DFT results

According to HISS, cubic Ga4GeS4 in Pa-3, no. 205 has a computed Eg (HISS) of 3.32 eV and a computed HISS minimum direct gap minus fundamental gap of 0.00 eV.